First-principles data

Task: estimate the GGA-PBE result for GaRbF4 [I-4m2, #119].
Answer: unit-cell volume 230.6 Å³, number of atoms in the cell 12 and volume per atom 19.22 Å³

Task: estimate the r²SCAN result for rock-salt ThAs.
Answer: unit-cell volume (Z = 4) 217.3 Å³ and volume per atom 27.16 Å³

Task: estimate the GGA-PBE result for AgPb2 [P6/mmm].
Answer: unit-cell volume (Z = 1) 83.68 Å³ and volume per atom 27.89 Å³

Task: estimate the PET-OMat-S+D3(BJ) (machine-learned potential) result for FeCdCs4F8 [Cmmm, #65].
Answer: unit-cell volume 579.2 Å³, number of atoms in the cell 28 and volume per atom 20.68 Å³